DFT results

FeNiS4 (P2/m) by MACE-MPA-0 (machine-learned potential) -> cell volume 84.12 Å³, number of atoms in the cell 6, volume per atom 14.02 Å³
SrP (C2/m) by PET-OMat-S (machine-learned potential) -> volume of the unit cell 214.3 Å³, number of formula units Z 4